Simulation summary

L12 FePd3 / SevenNet-l3i5 (machine-learned potential) / lowest optical phonon at the zone centre (negative if imaginary) 116.8 cm⁻¹
MgRuO4 (P2_1/c), Mössbauer hyperfine parameters of 99Ru / r2SCAN / isomer shift against Ru metal (Ru) 0.28 mm/s / quadrupole coupling (Ru) 1.02 mm/s / field gradient Vzz (Ru) 13.2 ×10²¹ V/m² / field gradient's asymmetry (Ru) 0.83
PbSnSSe (R3m) / PBEsol (remark: without LO-TO splitting) / top optical phonon 185 cm⁻¹
SrCu2Zn5 (Immm) / r2SCAN (remark: metallic, and in good metals electrons carry most of the heat) / bulk over shear modulus 2.58 / longitudinal sound speed 3.88 km/s / transverse sound speed 1.96 km/s / mean sound speed 2.20 km/s / Debye temperature 253 K / minimum lattice thermal conductivity 0.65 W/(m K)
CdAlNO (Pmc2_1) / PBEsol / mean electron mass 0.21 electron masses
LiLa2Ge4Si2 (Cmmm) / r2SCAN / electrons per atom (filled shells, La 5d) 2.2 / band centre from the Fermi level (filled shells, La 5d) -2.52 eV / electrons per atom (filled shells, La 4f) 0.2 / band centre from the Fermi level (filled shells, La 4f) -1.55 eV / electrons per atom (filled shells, Ge 4s) 1.5 / band centre from the Fermi level (filled shells, Ge 4s) -8.19 eV
AlGeP (P3m1) / r2SCAN / energy of formation -0.43 eV per atom
YbMgNiH4 (P213), electrons / HSE06 with spin–orbit coupling / highest power factor over relaxation time (300 K) 32 ×10¹⁰ W/(m K² s) / highest power factor over relaxation time (600 K) 55 ×10¹⁰ W/(m K² s) / highest power factor over relaxation time (900 K) 64 ×10¹⁰ W/(m K² s)
LaNi2In(100) (Pmma), LaNiIn termination above Ni and, on the other side, Ni termination above LaNiIn / r2SCAN / mean surface energy 1.22 J/m² / mean tensile surface stress averaged over directions 0.9 N/m
Cr2P5O16 (P2/c) / HSE06 / sizes of the largest moments within atomic spheres (Cr) 2.15 μB
monoclinic Ga2O3 / HSE06 / lattice thermal conductivity in its best direction at 300 K by the Boltzmann equation in HSE06 20.71 W/(m K)
Mg2InTaO6 (R3) / HSE06 / theoretical band gap 5.52 eV
orthorhombic Al2Mo3O12(010), 4 O termination above Mo and 2 Mo / r2SCAN / filled surface states above valence top 2.17 eV / tensile surface stress averaged over directions 0.4 N/m
Hf4Ni3Cu (Pmm2) / r2SCAN / theoretical band gap with spin-orbit coupling 0.00 eV
Sr4LaIn5 (P4/mmm) / r2SCAN / electrons per atom (filled shells, In 5p) 2.5 / band centre from the Fermi level (filled shells, In 5p) -1.26 eV
IrNi4Zn5 (P4/mmm) / LAK (remark: doubtful: it includes the strain energy of another functional's geometry) / energy of formation -0.18 eV per atom
CdCN2 (R-3m) / GW (G0W0 from r²SCAN) / theoretical least direct gap 4.18 eV / quasiparticle weight at valence top 0.79 / quasiparticle weight at conduction bottom 0.83 / theoretical band gap with spin-orbit coupling 4.16 eV / theoretical least direct gap with spin-orbit coupling 4.16 eV
La2NiPtSi4 (Amm2) / r2SCAN / shear modulus 60.6 GPa / Young's modulus 154 GPa / Poisson ratio 0.27 / density 7.07 g/cm³ / hydrostatic bulk modulus 113 GPa / universal anisotropy index 0.16
AlAsSiS (P3m1), +1% biaxial strain in the (0001) plane / r²SCAN+D3(BJ) / mean electron mass 0.53 electron masses
Y2Ni2Cu (C2/c) / r2SCAN / mean Bader basin volume (Y) 16.0 Å³ / mean Bader basin volume (Ni) 18.9 Å³ / mean Bader basin volume (Cu) 19.1 Å³
Y2CrS4 (Pca2_1) / r2SCAN / electron density of states mass 0.76 m_e / effective density of conduction states at 300 K 1.7e+19 per cm³ / distance to the next conduction band of its spin 0.15 eV / hole mass 2.7 m_e / hole density of states mass 2.8 m_e / effective density of valence states at 300 K 1.2e+20 per cm³
Y6Ge3TeS2 (C2/m) / r²SCAN+rVV10 / energy of formation -1.59 eV per atom
TiP-type HfAs (P63/mmc) / HSE06 with spin–orbit coupling / undoped Seebeck coefficient with scattering by density of states (600 K) -2 μV/K / undoped Seebeck coefficient with scattering by density of states (900 K) 1 μV/K
MgSO4 (Cmcm), O-site C (C_O), 8f site at (0, 0.25, 0.06), most favorable growth conditions for the defect / r²SCAN with HSE06 band edges / formation energy with Fermi level at valence band top (charge +2) 0.41 eV / formation energy with Fermi level at valence band top (charge +1) 2.78 eV / formation energy with Fermi level at valence band top (charge 0) 6.02 eV / formation energy with Fermi level at valence band top (charge -1) 10.25 eV / formation energy with Fermi level at valence band top (charge -2) 16.11 eV